formula & symmetry & method & result \\
\hline
Cu$_8$GaGe$_2$ & Immm & r2SCAN meta-GGA & nearest neighbours (Cu–Ge) 2.44 Å; nearest neighbours (Cu–Ga) 2.46 Å; nearest neighbours (Cu–Cu) 2.55 Å \\
Ba6Ru2ON6 & R-3 & r2SCAN meta-GGA & nearest neighbours (Ru–N) 1.82 Å; nearest neighbours (Ba–O) 2.69 Å \\
Br$_6$CdCsIr & P312 & r2SCAN+rVV10 & nearest neighbours (Ir–Br) 2.49 Å; nearest neighbours (Cd–Br) 2.76 Å; nearest neighbours (Cs–Br) 3.56 Å \\
Ba$_3$LaSr$_{12}$ & P4/mmm & r2SCAN meta-GGA & nearest neighbours (Sr–La) 4.06 Å; nearest neighbours (Sr–Sr) 4.06 Å; nearest neighbours (Ba–Sr) 4.19 Å \\
ZnCo3Fe8O16 & P-4m2 & r2SCAN+U & nearest neighbours (Co–O) 1.97 Å; nearest neighbours (Zn–O) 1.97 Å; nearest neighbours (Fe–O) 2.03 Å \\
Al$_4$PdY$_5$ & P4/mmm & r2SCAN meta-GGA & nearest neighbours (Y–Pd) 3.04 Å; nearest neighbours (Y–Al) 3.11 Å \\
Ba2Pt4InGe3 & P-4m2 & r2SCAN meta-GGA & nearest neighbours (Pt–Ge) 2.56 Å; nearest neighbours (Pt–In) 2.69 Å; nearest neighbours (Ba–Pt) 3.42 Å \\
Ca4RhCu3 & Pmm2 & r2SCAN meta-GGA & nearest neighbours (Cu–Cu) 2.41 Å; nearest neighbours (Rh–Cu) 2.48 Å; nearest neighbours (Ca–Rh) 2.93 Å; nearest neighbours (Ca–Cu) 2.98 Å \\
Cl$_{12}$Mg$_5$Sn & C2/m & r2SCAN+rVV10 & nearest neighbours (Mg–Cl) 2.50 Å; nearest neighbours (Sn–Cl) 2.80 Å \\
NaLiTl2Te2 & Ibam & r2SCAN+rVV10 & nearest neighbours (Li–Te) 2.87 Å; nearest neighbours (Na–Te) 3.08 Å; nearest neighbours (Tl–Te) 3.23 Å \\
CaAu2Al2 & I4/mmm & r2SCAN meta-GGA & nearest neighbours (Au–Al) 2.57 Å; nearest neighbours (Ca–Au) 3.28 Å \\
CuRh2Se4 & Fd-3m & r2SCAN meta-GGA & nearest neighbours (Cu–Se) 2.39 Å; nearest neighbours (Rh–Se) 2.49 Å \\
As$_2$Ni$_8$Si & C2/m & r2SCAN meta-GGA & nearest neighbours (Ni–As) 2.29 Å; nearest neighbours (Ni–Si) 2.30 Å \\
Ca$_6$GeZn$_5$ & Cmmm & r2SCAN meta-GGA & nearest neighbours (Ca–Zn) 3.10 Å; nearest neighbours (Ca–Ge) 3.13 Å \\
In$_3$Ni$_2$Y & P6/mmm & r2SCAN meta-GGA & nearest neighbours (Ni–In) 2.64 Å; nearest neighbours (Y–Ni) 3.30 Å \\
MgO$_6$Pt$_2$ & P$\bar{3}$1m & r2SCAN meta-GGA & nearest neighbours (Pt–O) 1.98 Å; nearest neighbours (Mg–O) 2.11 Å \\
Pb(SeH)I & P63mc & r2SCAN+rVV10 & nearest neighbours (H–Se) 1.47 Å; nearest neighbours (Pb–Se) 3.00 Å; nearest neighbours (H–I) 3.22 Å \\
Ca$_2$HfPt$_4$Si$_3$ & P$\bar{4}$m2 & r2SCAN meta-GGA & nearest neighbours (Pt–Si) 2.38 Å; nearest neighbours (Hf–Pt) 2.63 Å; nearest neighbours (Ca–Si) 3.16 Å \\
Co$_4$Ga$_2$Y$_3$ & C2/m & r2SCAN meta-GGA & nearest neighbours (Co–Co) 2.37 Å; nearest neighbours (Co–Ga) 2.43 Å; nearest neighbours (Y–Co) 2.67 Å \\
Ba$_2$CoGa$_6$Ir & R$\bar{3}$m & r2SCAN meta-GGA & nearest neighbours (Co–Ga) 2.35 Å; nearest neighbours (Ir–Ga) 2.47 Å; nearest neighbours (Ba–Ga) 3.41 Å \\
Mg8Au2Al & Imm2 & r2SCAN meta-GGA & nearest neighbours (Mg–Au) 2.76 Å; nearest neighbours (Mg–Al) 2.87 Å; nearest neighbours (Mg–Mg) 2.92 Å \\
Ge$_2$Sn$_3$Te$_6$ & R$\bar{3}$m & r2SCAN+rVV10 & nearest neighbours (Ge–Te) 2.82 Å; nearest neighbours (Sn–Te) 2.98 Å \\
TaRuTe4 & Pmn21 & r2SCAN+rVV10 & nearest neighbours (Ru–Te) 2.66 Å; nearest neighbours (Ta–Te) 2.67 Å \\
Al$_2$C$_2$NTi$_5$ & R$\bar{3}$m & r2SCAN meta-GGA & nearest neighbours (Ti–C) 2.07 Å; nearest neighbours (Ti–N) 2.09 Å; nearest neighbours (Ti–Al) 2.84 Å \\